Computed values

2H delafossite CuFeO2; r2SCAN with spin–orbit coupling; magnetic anisotropy constant 0.72 MJ/m³